First-principles data

Q: What does PBEsol give for ScAl3N4 in Cm?
A: The conventional cell volume (16 atoms) is 181.5 Å³ and the volume per atom is 11.34 Å³.

Task: estimate the r2SCAN result for BaMnAsF in P4/nmm.
Answer: conventional cell volume 174.9 Å³ and number of atoms in the cell 8

Task: estimate the r2SCAN result for SrTi(BO3)2 in R-3.
Answer: conventional cell volume (hexagonal axes) 337.8 Å³ and number of atoms in the cell 30

Q: What does r2SCAN give for Sn4Ge2HfSiO16 in Fmmm?
A: The conventional cell volume (Z = 4) is 1047 Å³.

Task: estimate the PBEsol result for TaPd2Ni in I4/mmm.
Answer: conventional cell volume 111.9 Å³ and number of formula units Z 2

Q: What does r2SCANh give for CuZn10InS12 in P31m?
A: The conventional cell volume (24 atoms) is 478.6 Å³ and the volume per atom is 19.94 Å³.

Q: What does r2SCAN give for ScMgOsSn in F-43m?
A: The conventional cell volume is 288.8 Å³ and the number of formula units Z is 4.

Q: What does r2SCAN+D3 give for rhombohedral KIO3 in R3m?
A: The conventional cell volume (hexagonal axes) is 260.6 Å³ and the number of atoms in the cell is 15.

Task: estimate the TPSS result for strontium stannate in R-3c.
Answer: conventional cell volume (hexagonal axes, Z = 6) 408.5 Å³

Task: estimate the r2SCAN result for NiAu5 in Cmmm.
Answer: conventional cell volume (12 atoms) 196.8 Å³ and volume per atom 16.40 Å³

Task: estimate the LDA result for CdI2-type hafnium diselenide.
Answer: conventional cell volume 69.68 Å³ and number of atoms in the cell 3

Task: estimate the MS-B86bl result for Pd3B2 in R-3c.
Answer: conventional cell volume (hexagonal axes) 356.2 Å³, number of formula units Z 6 and volume per atom 11.87 Å³

Q: What does PBEsol give for Ti4WC5 in R-3m?
A: The conventional cell volume (hexagonal axes, 30 atoms) is 298.5 Å³.

Q: What does r2SCAN+rVV10 give for sodium oxide in Fd-3m?
A: The conventional cell volume (24 atoms) is 976.8 Å³.

Q: What does r2SCAN give for tin in P6_3/mmc?
A: The conventional cell volume (8 atoms) is 282.7 Å³ and the volume per atom is 35.34 Å³.

Q: What does HISS give for BaAs2InS4 in I222?
A: The conventional cell volume is 386.5 Å³, the number of atoms in the cell is 16 and the volume per atom is 24.16 Å³.